First-principles data

Formula; Space group; System; experiment; Theory; Remark; Result
IrGe; P213, no. 198; -; -; DFT (PBEsol); -; "density of states within about 0.2 eV of the Fermi level 0.174 states/eV per atom; shear modulus (Hill average) 58.69 GPa; Young's modulus (Hill average) 162.2 GPa; elastic constant C11 316.3 GPa; elastic constant C12 184.8 GPa; elastic constant C44 54.40 GPa"
YTi2Pd8; C2/m; -; -; r2SCAN meta-GGA; -; "wavelength (dip in reflectance) 450 nm; reflectance (dip in reflectance) 52 %"
Sr2InIrO6; C2/m, no. 12; -; -; r2SCAN meta-GGA; "has imaginary modes; may be too low, without LO-TO splitting"; highest phonon frequency 762 cm-1
Ba2Bi2O5; P21/c, no. 14; -; -; GW (G₀W₀@HSE06); -; calculated band gap 3.59 eV
C8H16Au2N8Zn; C2/m; -; -; r²SCAN+rVV10; -; mean electron effective mass 0.46 m_e
LiFeO2; Pna21; -; -; r²SCAN+U; -; "rms displacement along one axis at 298 K (Li) 0.107 Å; rms displacement along one axis at 298 K (Fe) 0.078 Å; rms displacement along one axis at 298 K (O) 0.088 Å"
GaSb4Te7; P-3m1, no. 164; -; -; r²SCAN+rVV10; -; resistivity times mean free path along worst axis 151 ×10⁻¹⁶ Ω m²
SrIrF6; Fm-3m, no. 225; -; -; r2SCAN meta-GGA; -; net magnetic moment 0.12 μB/atom
Sc5Rh6Au; Immm, no. 71; -; -; r2SCAN meta-GGA; -; "reflectance (450 nm) 40 %; reflectance (550 nm) 45 %; reflectance (633 nm) 51 %; reflectance (650 nm) 53 %"
SiSSe; Cmmm; at 4 GPa; SiSSe (phase not stated) at ambient pressure: density 2.63 g/cm³ (orthorhombic, shock-synthesised); rev-vdW-DF2; -; "lattice constant a 7.547 Å; lattice constant b 9.713 Å; lattice constant c 3.463 Å; density 3.640 g/cm³; mean distance to the nearest neighbour 2.188 Å; shortest distance from Si to its first shell of neighbours 2.137 Å"
rhombohedral Bi2Te3; R-3m, no. 166; -; -; strained cells' levels (r²SCAN, without spin-orbit coupling); -; holes' deformation potential 4.2 eV
scheelite-type CaZnF4; -; F self-interstitial; -; r²SCAN with HSE06 band edges; further charges may be stable; "unpaired electrons (charge 0) 1; unpaired electrons (charge -1) 0.00"
Cu2GaAlS4; I-4, no. 82; temperature: 300; -; DFT (PBEsol); -; lattice thermal conductivity along c at 300 K by the Boltzmann equation in PBEsol 10.46 W/(m K)
Cs2Rb3KCl6; C2/m; -; -; HSE06 hybrid DFT; -; calculated band gap 6.30 eV
Rb2GeF4; Cmcm, no. 63; -; -; r2SCAN meta-GGA; -; "electron mass (along c) 0.44 m_e; electron mass (along b) 5.0 m_e; electron mass (along a) 7.0 m_e"
diamond (C); -; single vacancy next to a single vacancy; -; HSE06 hybrid DFT; -; "net spin moment (charge +2) 0 μB; net spin moment (charge +1) 1 μB; net spin moment (charge -2) 0 μB"
VMo2Cr; F-43m, no. 216; -; -; r2SCAN meta-GGA; -; "absorption of a small sphere in water (400 to 700 nm) 8.0 μm²/μm³; absorption of a small sphere in water (700 to 1350 nm) 3.6 μm²/μm³"
C7H4O2SZn; C2/c, no. 15; -; -; r²SCAN+SOC; -; "valence spin splitting 0.00 meV; valence spin splitting coefficient α 0.00 eV Å; conduction spin splitting 0.00 meV; conduction spin splitting coefficient α 0.00 eV Å"
YAu4GaAl2; R-3m, no. 166; -; -; r2SCAN meta-GGA; -; states at Fermi level with spin-orbit coupling 0.29 per eV per atom
C8H6Cl3NO; Pc; -; -; r²SCAN+rVV10; -; "nearest neighbours (H–N) 1.02 Å; nearest neighbours (C–H) 1.08 Å; nearest neighbours (C–O) 1.23 Å; nearest neighbours (C–C) 1.39 Å; nearest neighbours (C–Cl) 1.72 Å"
Ni2InGaO5; P-1; -; -; r²SCAN+U; -; net magnetic moment 0.00 μB/atom
MnRh2Ir8; C2/m, no. 12; -; -; r2SCAN meta-GGA; -; "sizes of spin moments (with spin-orbit coupling, Mn) 3.42 μB; sizes of spin moments (with spin-orbit coupling, Rh) 0.15 μB; net spin moment (with spin-orbit coupling) 2.30 μB per formula unit"
Ta4NbMo2; Cmmm; -; -; HSE06 hybrid DFT; -; "transverse speed of sound in a polycrystal 1.901 km/s; elastic Debye temperature 245.7 K"
Sn2Sb2Te3S2; Cm, no. 8; -; -; DFT (PBEsol); -; volume 29.4 Å³/atom
Mn3TeO8; P1, no. 1; -; -; HSE06 hybrid DFT; -; "electronic permittivity 5.85; refractive index 2.42; birefringence 0.356; reflectance below the gap 0.172; electronic polarisability 18.3 Å³ per formula unit"
LaAu5; F-43m; -; -; r2SCAN meta-GGA; -; "states at the Fermi level per eV per atom of its element (La 5d) 1.06; states at the Fermi level per eV per atom of its element (La 4f) 0.11; states at the Fermi level per eV per atom of its element (Au 5d) 0.12"
Ta2NiS5; Cmcm, no. 63; -; -; HSE06+SOC; -; "undoped Seebeck coefficient (c, 300 K) 828 μV/K; undoped Seebeck coefficient (c, 600 K) 504 μV/K; undoped Seebeck coefficient (c, 900 K) 377 μV/K"
InxAl1−xP (x = 0.0625)/In0.125Al0.875As0.25P0.75 heterojunction on a (001) In0.0625Al0.9375P substrate; -; -; -; HSE06+SOC; -; "electron barrier from the first layer into the second 0.039 eV; hole barrier from the first layer into the second -0.279 eV; calculated first layer's gap 2.228 eV; calculated second layer's gap 1.987 eV"
BaTe3; P-421m, no. 113; -; -; r²SCAN+rVV10 and r²SCAN; signs depend on the cell's orientation; "piezoelectric strain coefficient (d14) -0.8 pC/N; piezoelectric strain coefficient (d36) 2.9 pC/N"
Cu2ScSb2O4Se2; I4/mmm; -; -; r²SCAN+rVV10; -; "states at the Fermi level per eV per atom of its element (Cu 3d) 0.29; states at the Fermi level per eV per atom of its element (Sc 3d) 0.016; states at the Fermi level per eV per atom of its element (Sb 5s) 0.034; states at the Fermi level per eV per atom of its element (Sb 5p) 0.036; states at the Fermi level per eV per atom of its element (O 2p) 0.015; states at the Fermi level per eV per atom of its element (Se 4p) 0.52"
Ti4CuGa5; P4/m, no. 83; -; -; r2SCAN meta-GGA; -; "plasma frequency 3.06 eV; rms Fermi velocity 2.98 ×10⁵ m/s; resistivity times mean free path 16.8 ×10⁻¹⁶ Ω m²; lowest plasma frequency 2.94 eV; highest plasma frequency 3.11 eV; resistivity times mean free path along best axis 15.4 ×10⁻¹⁶ Ω m²"
Ni4N; Pm-3m, no. 221; -; -; CHGNet 0.3.0 (machine-learned potential); without LO-TO splitting; highest zone-center phonon frequency 363 cm-1